Simulation summary

When monoclinic SnGa3In4 (space group #7) is calculated with r²SCAN, the cohesive energy is 2.61 eV/atom, the DOS at EF is 0.42 per eV per atom, the bare linear specific-heat coefficient γb is 7.84 mJ/(mol K²), the density is 6.84 g/cm^3 and the ΔHf (incl. SOC) is 0.063 eV/atom. We ran r²SCAN on tetragonal AuPd6Sc (space group #123) and found that its E_above_hull is 18 meV per atom, its cohesive energy is 4.48 eV/atom, its DOS at EF is 0.86 per eV per atom, its bare linear specific-heat coefficient γb is 16.16 mJ/(mol K²), its density is 11.7 g/cm^3 and its ΔHf (incl. SOC) is -0.476 eV/atom. When Ti5ZnSb3 (space group P63/mcm) is calculated with r²SCAN, the E_above_hull is 0.0 meV per atom, the cohesive energy is 4.19 eV/atom, the DOS at EF is 0.46 per eV per atom, the bare linear specific-heat coefficient γb is 9.72 mJ/(mol K²), the density is 6.99 g/cm^3 and the ΔHf (incl. SOC) is -0.577 eV/atom. We ran r²SCAN on orthorhombic Pt2YSi (space group #63) and found that its E_above_hull is 18 meV per atom, its cohesive energy is 6.26 eV/atom, its DOS at EF is 0.29 per eV per atom, its bare linear specific-heat coefficient γb is 2.76 mJ/(mol K²), its density is 12.15 g/cm^3 and its ΔHf (incl. SOC) is -1.203 eV/atom. We ran r²SCAN on orthorhombic GaFe2YC (space group #63) and found that its E_above_hull is 54 meV per atom, its cohesive energy is 5.08 eV/atom, its DOS at EF is 0.42 per eV per atom, its bare linear specific-heat coefficient γb is 4.95 mJ/(mol K²) and its density is 6.56 g/cm^3. We ran r2SCAN+rVV10 on BaMo3Te3 (space group P63/m) and found that its isochoric heat capacity CV at T = 50 K is 65.8 J/(mol K), its isochoric heat capacity CV at T = 100 K is 122.5 J/(mol K), its isochoric heat capacity CV at T = 200 K is 157.5 J/(mol K), its isochoric heat capacity CV at T = 298 K is 166.6 J/(mol K), its isochoric heat capacity CV at T = 600 K is 172.2 J/(mol K) and its isochoric heat capacity CV at T = 1000 K is 173.6 J/(mol K). We ran r2SCAN+rVV10 on orthorhombic TaCoSe4 (space group #31) and found that its E_above_hull is 0.0 meV per atom, its cohesive energy is 4.69 eV/atom, its DOS at EF is 0.12 per eV per atom, its bare linear specific-heat coefficient γb is 1.68 mJ/(mol K²), its density is 7.36 g/cm^3 and its ΔHf (incl. SOC) is -0.669 eV/atom. When PdV2Se2S4 (space group C2/m) is calculated with r2SCAN+rVV10, the E_above_hull is 97 meV per atom, the cohesive energy is 4.28 eV/atom, the DOS at EF is 0.20 per eV per atom, the bare linear specific-heat coefficient γb is 4.14 mJ/(mol K²) and the density is 4.94 g/cm^3. We ran PBEsol+DMFT on rhombohedral nickel(II) telluride (NiTe) (space group #160) and found that its Sommerfeld constant is 3.410 mJ/(mol K²). When Y3Pt4Ga2 (space group C2/m) is calculated with r²SCAN, the E_above_hull is 27 meV per atom, the cohesive energy is 5.72 eV/atom, the DOS at EF is 0.64 per eV per atom, the bare linear specific-heat coefficient γb is 13.68 mJ/(mol K²), the density is 11.01 g/cm^3 and the ΔHf (incl. SOC) is -1.166 eV/atom. When tetragonal NiPt2W (space group #139) is calculated with PBEsol+DMFT, the Sommerfeld constant is 6.632 mJ/(mol K²). When tetragonal In3La2 (space group #127) is calculated with r²SCAN, the E_above_hull is 32 meV per atom, the cohesive energy is 3.66 eV/atom, the DOS at EF is 0.64 per eV per atom, the bare linear specific-heat coefficient γb is 7.50 mJ/(mol K²) and the density is 6.82 g/cm^3. We ran GGA-PBEsol on orthorhombic AgAu2 (space group #71) and found that its softest optical mode frequency at q = 0 (negative if unstable) is 70.92 1/cm, its mean linear thermal expansivity at 300 K is 14.83 10⁻⁶/K, its heat-capacity-weighted average of the mode Grüneisen parameters at 300 K is 2.864, its isobaric heat capacity at 300 K is 76.62 J/(mol K) and its entropy S at T = 298.15 K is 136.17 J/(mol K). We ran r²SCAN on hexagonal Ru3Sc2Si (space group #194) and found that its E_above_hull is 69 meV per atom, its cohesive energy is 5.89 eV/atom, its DOS at EF is 0.65 per eV per atom, its bare linear specific-heat coefficient γb is 9.24 mJ/(mol K²) and its density is 7.36 g/cm^3. When TiV2Ir5 (space group Pbam) is calculated with r²SCAN, the E_above_hull is 85 meV per atom, the cohesive energy is 6.81 eV/atom, the DOS at EF is 0.68 per eV per atom, the bare linear specific-heat coefficient γb is 12.88 mJ/(mol K²), the density is 16.31 g/cm^3 and the ΔHf (incl. SOC) is -0.607 eV/atom. We ran r²SCAN on monoclinic K4Mo2O6S2·3H2O (space group #15) and found that its vibrational entropy S_vib at T = 50 K is 76 J/(mol K), its vibrational entropy S_vib at T = 100 K is 202 J/(mol K), its vibrational entropy S_vib at T = 200 K is 402 J/(mol K), its vibrational entropy S_vib at T = 298 K is 550 J/(mol K), its vibrational entropy S_vib at T = 600 K is 856 J/(mol K) and its vibrational entropy S_vib at T = 1000 K is 1106 J/(mol K).